Calculated properties

Formula & Symmetry & Functional & Reflectance at a wavelength of 450 nm [%] & Reflectance at a wavelength of 550 nm [%] & Reflectance at a wavelength of 633 nm [%] & Reflectance at a wavelength of 650 nm [%] \\
\hline
VPt7 & I4/mmm & r²SCAN & 68 & 70 & 74 & 74 \\
HoPtSi & Pnma & r²SCAN & 39 & 45 & 45 & 45 \\
SrNiPdZn & R3m & r²SCAN & 52 & 52 & 53 & 52 \\
YSc2MgN & P4/mmm & r²SCAN & 43 & 46 & 44 & 44 \\
Ba2La3Si7 & P-62m & r²SCAN & 42 & 48 & 50 & 50 \\
NiIn6 & P4/mmm & r²SCAN & 79 & 78 & 78 & 78 \\
Ta2NbMo & P4/mmm & r²SCAN & 51 & 50 & 55 & 56 \\
AgGe3Te4 & Imm2 & r2SCAN+rVV10 & 67 & 70 & 70 & 69 \\